Simulation summary

Crystal; Symmetry; Functional; Result
C₁₀H₇N₃S₂; P2₁/m; r2SCAN+rVV10 shifted to the HSE06 gap; "refractive index at 589 nm for light polarized along b 1.75; RI at 589 nm (39° from the c axis) 1.84; index of refraction at 589 nm along a principal axis tilted 47° from a 2.19"
Cu2 Sc1 Si2 Y1; P-3m1; r²SCAN; D(E_F) 0.34 per eV per atom